monoclinic Cu3POSe3 (space group Cm), Mg substitutional on Cu (Mg_Cu), 4b lattice site, (x, y, z) = (0.17, 0.28, 0.59), growth limit where this defect forms most easily by r²SCAN with HSE06 band edges → defect formation energy at mid-gap 3.89 eV
monoclinic AcNa2K2O4 (space group C2/m) by r2SCAN → enthalpy of formation -1.88 eV per atom
rhodium(III) oxide(II) by r2SCAN → zz component of the Rh electric-field-gradient tensor in its principal axis system -2.96 ×10²¹ V/m², electric field gradient asymmetry η at the rhodium nucleus 0.92
tetragonal BiLiS2 (space group I41/amd) by HSE06 with independent particles → HSE06 high-frequency dielectric constant in the independent-particle approximation 13.62, HSE06 absorption coefficient at 248 nm 113.24 per μm
monoclinic AuCuTlRbI4 (space group C2), +1% uniaxial deformation along [100] by HSE06+BSE (remark: doubtful: the k-points may have missed a band edge, or a crossing of bands) → lowest dipole-allowed exciton energy 2.661 eV
triclinic VSO4F (space group P-1) by r²SCAN+U → zz component of the S electric-field-gradient tensor in its principal axis system 0.93 ×10²¹ V/m², electric field gradient asymmetry η at the sulfur nucleus 0.38, magnitude of the S quadrupole coupling constant 1.56 MHz, highest S NQR frequency 0.798 MHz, zz component of the F electric-field-gradient tensor in its principal axis system 9.62 ×10²¹ V/m², electric field gradient asymmetry η at the fluorine nucleus 0.10
Sr4BiPO (space group I4mm), (100) surface, ending in Sr4BiPO over Sr4BiPO by r²SCAN+rVV10 → surface energy per unit area 0.84 J m-2
SrZn2O3 (space group Immm) by MS1 → enthalpy of formation -1.87 eV per atom
tetragonal ThGeS (space group I4/mmm), n-type conduction by r²SCAN+SOC (remark: The undoped crystal's own electrons and holes change the coefficient by 10 μV/K or more up to 10²¹ per cm³ at 300 K, up to 10²¹ at 600 K and up to 10²¹ at 900 K, and the second set's often at heavier doping and lower temperature too. Those values, of which some even have their sign reversed, hang on the overlap, and on giving electrons and holes the same relaxation time. r2SCAN can close a real gap. HSE06 gives these bands no gap) → Seebeck coefficient S at T = 600 K and doping concentration 1e+19 cm⁻³ 54 μV/K, Seebeck coefficient S at T = 600 K and doping concentration 1e+20 cm⁻³ 57 μV/K, Seebeck coefficient S at T = 600 K and doping concentration 1e+21 cm⁻³ 51 μV/K
monoclinic Ga3In3Sb2P4 (space group Cm) by PET-OMat-S+D3(BJ) (machine-learned potential) → K0 60 GPa
tetragonal MgLa2Ca (space group P4/mmm) by r2SCAN → L* 82, color coordinate a* 2, b* 6, chroma C* 6
monoclinic Ag3TlCl2F6 (space group C2/m) by r2SCAN → minimum Tl–F interatomic distance 2.17 angstrom, minimum Ag–F interatomic distance 2.26 angstrom, minimum Ag–Cl interatomic distance 2.45 angstrom
tetragonal Mo3Nb (space group P4/mmm), Sn substitutional on Nb (Sn_Nb), 1 out of 8 by HSE06 → mean density of states in a window of roughly ±0.4 eV centred on EF 0.476 states/eV per atom
monoclinic MgSrBaSi2O7 (space group P21), Li substitutional on Mg (Li_Mg) by r²SCAN with HSE06 band edges (remark: further charges may be stable) → zero-phonon line energy E_ZPL for capture of an electron by the defect with charge 0 4.40 eV, relaxation energy for electron capture in charge state 0 1.60 eV, ⟨ħω⟩ (e⁻ capture, initial q = 0) 66 meV, lower-bound Huang-Rhys factor for capture of an electron by the defect with charge 0 24.3, classical ΔEb for nonradiative electron capture at charge 0 1.23 eV, emission peak energy for radiative electron capture in charge state 0 2.80 eV
Ni3TeO6 (space group R3) by r²SCAN+U and HSE06 → position of the strongest infrared absorption band 446 cm^-1, intensity of the strongest IR band 1513 km/mol, sum of IR intensities 5597 km/mol, maximum polar-mode LO frequency ωLO 707 cm^-1
orthorhombic ordered Sr0.25Ca0.75Lu2O4 (space group Pmc21) by r²SCAN+U ΔSCF, scaled to measurement → estimated lowest 4f→5d absorption energy of Ce³⁺ 2.90 eV
orthorhombic AuLaO2 (space group Immm) by r2SCAN → max. phonon frequency 670 cm^-1, highest Γ-point LO phonon wavenumber 670 cm^-1, DOS-weighted average phonon frequency ωav 253 cm^-1, Debye temperature ΘD based on the mean phonon frequency ⟨ω⟩ 486 K, widest gap in the phonon density of states 64 cm^-1, zero-point vibrational energy (ZPVE) 47.1 meV atom⁻¹
MoRh2Pt4 (space group C2/m) by r2SCAN → computed energy band gap 0.00 eV
tetragonal SnFe8 (space group I4/mmm) by r2SCAN → Im ε_inter at ħω = 0.5 eV 89, Im ε_inter at ħω = 0.75 eV 51, Im ε_inter at ħω = 1 eV 31, Im ε_inter at ħω = 1.25 eV 21, Im ε_inter at ħω = 1.5 eV 17, Im ε_inter at ħω = 2 eV 17
hexagonal Sn3Rh2CoMg3 (space group P-62m) by r2SCAN → volume dependence of the magnetic moment, ∂ln m/∂ln V 3.64, bulk modulus −V(∂P/∂V) 100 GPa
trigonal WSSe (space group P3m1), (0001)-plane biaxial strain: +1.5% by r²SCAN+D3(BJ) → harmonic mean of the directional hole effective masses 0.773 m0, energy relative to the unstrained structure 7.038 meV atom⁻¹, average in-plane stress (tensile positive) 3.901 GPa
Ag7Al (space group I4/mmm), (100) surface, 6.1 Å film by r2SCAN → nearest-neighbor distance averaged over all atoms 2.817 angstrom, slab thickness d between the centres of the outermost atoms 4.179 angstrom, minimum interatomic distance 2.770 angstrom
orthorhombic Au2Cu3Ge (space group Cmmm) by r2SCAN → unscreened free-electron (Drude) plasma energy 5.99 eV, lowest principal unscreened plasma frequency 5.18 eV, lowest plasmon excitation energy 12.09 eV, plasmonic FOM (−Re ε/Im ε) at 633 nm 0.82, αs (opaque sample) 25 %, visible light transmittance of a 10 nm film 27 %
beta-diniobium carbide, T/K = 600 by r2SCAN → cubic anharmonic force as a percentage of the harmonic force at classical thermal displacements 16, % of heat-carrying phonon scattering from 4ph processes 17, Wigner coherence term as a percentage of total κL 1